Calculated properties

With r2SCAN meta-GGA, we obtain for BeCs₂O₄Ti (Pnma, no. 62) a magnetic moment of 0.00 μB/formula unit.
Calculations on Mn₆P₂Pb₂Sn₂Zr (P6/mmm, no. 191) with r2SCAN meta-GGA yield a net moment per formula unit of 0.00 μB.
With r2SCAN meta-GGA, we obtain for Ca₃Sc₂Sn₃ (P6₃/mcm, no. 193) a magnetic moment of 0.25 μB per formula unit.
With HSE06 hybrid DFT, we obtain for Ni₃Rh₂ (R3̄m, no. 166) a net magnetic moment per formula unit of 3.78 μB.
Calculations on cinnabar (mercury sulfide) (P3₁21, no. 152) with HSE06+D3 yield a total spin moment of 0.00 μB/formula unit.
With DFT (PBE), we obtain for B₄WY (Cmmm, no. 65) a magnetic moment of 0.00 μB/formula unit.
With GAM, we obtain for Bi₂KO₆Ru (R3, no. 146) (remark: another spin order may be lower) a net magnetic moment per formula unit of 2.98 μB.
Calculations on HfZr (Pmma, no. 51) with r2SCAN meta-GGA yield a total spin moment per formula unit of 0.00 μB.
With r²SCAN+rVV10, we obtain for hexagonal GaInO₃ (P6₃/mmc, no. 194) a net magnetic moment of 0.00 μB/formula unit.
With PW91, we obtain for TiNbO4 (I-4m2) a total magnetic moment of 0.69 μB per formula unit.
Calculations on CuF₅RbV (Imma, no. 74) with PBE+U (remark: another spin order may be lower) yield a magnetic moment of 2.0 μB/formula unit.
With r²SCAN+rVV10, we obtain for As₂Ga₂Ge (Imm2, no. 44) a net magnetic moment of 0.00 μB/formula unit.
With HSE06 hybrid DFT, we obtain for pentavanadium octasulfide (C2/m, no. 12) (remark: other calculations of this phase find no net moment) a magnetic moment per formula unit of 9.00 μB.
With r2SCAN meta-GGA, we obtain for Sr2YRuO6 (P21/c) a total spin moment of 0.00 μB per formula unit.
Calculations on Ba₂IrO₆Zn (Fm3̄m, no. 225) with DFT-LDA (remark: not the ground state) yield a net magnetic moment per formula unit of 1.68 μB.
With PBE+U, we obtain for Cl₃In₂Mn₂N₃ (P6̄m2, no. 187) (remark: another spin order may be lower) a magnetic moment per formula unit of 7.42 μB.
With WC, we obtain for NiSiV (F4̄3m, no. 216) (remark: another spin order may be lower) a magnetic moment of 0.95 μB/formula unit.
With r2SCAN meta-GGA, we obtain for Ba₂O₆RuV (Fmmm, no. 69) a net magnetic moment of 0.00 μB per formula unit.
With HSE06 hybrid DFT, we obtain for CsH₄O₅Sb (I4̄, no. 82) a total spin moment of 0.00 μB per formula unit.
Calculations on ZrFeH2 (Cmmm) with DFT (PBEsol) yield a total spin moment of 0.24 μB/formula unit.
Calculations on GdAg3Si2 (Imma) with PBE+U (remark: another spin order may be lower) yield a total magnetic moment per formula unit of 7.49 μB.
With r2SCAN meta-GGA, we obtain for Hf₉N₁₀Rb (P3̄m1, no. 164) a net moment per formula unit of 0.00 μB.
With r²SCAN+rVV10, we obtain for Cl₉Nb₃Rb₂ (C2/m, no. 12) a magnetic moment per formula unit of 0.00 μB.
Calculations on RhCu5 (P2/m) with DFT (PBEsol) yield a total spin moment of 0.09 μB per formula unit.